Calculated properties

## Mg₃VO₄ (Cmmm, no. 65)
DFT (r2SCAN) results
mean field temperature: 593 K
Curie Weiss temperature: -553 K

## RbVBr3 (P63/mmc)
r²SCAN+U+rVV10 results
mean field temperature: 400 K
Curie Weiss temperature: -420 K

## AgRu(SO₄)₂ (C2/m, no. 12)
DFT (r2SCAN) results
mean field temperature: 61 K
Curie Weiss temperature: -63 K
magnon bandwidth: 32 meV
fastest magnon speed: 25 km/s

## CaCu₂O₃ (Cmmm, no. 65)
DFT (r2SCAN) results
mean field temperature: 481 K
Curie Weiss temperature: -293 K
magnon bandwidth: 438 meV
fastest magnon speed: 210 km/s

## SrCaMnTe3 (Cmcm)
DFT (r2SCAN) results
mean field temperature: 173 K
Curie Weiss temperature: -220 K

## Gd₃MnAlS₇ (P6₃, no. 173)
DFT (r2SCAN) results
mean field temperature: 374 K
Curie Weiss temperature: -69 K

## K3Mn2O8 (R-3m)
DFT (r2SCAN) results
mean field temperature: 119 K
Curie Weiss temperature: 119 K
magnon bandwidth: 207 meV

## Ca₂FeN₂ (Pnma, no. 62)
DFT (r2SCAN) results
mean field temperature: 1240 K
Curie Weiss temperature: -1230 K
magnon bandwidth: 195 meV

## CaFeAuP (P4/nmm)
DFT (r2SCAN) results
mean field temperature: 727 K
Curie Weiss temperature: -957 K
magnon bandwidth: 359 meV
fastest magnon speed: 110 km/s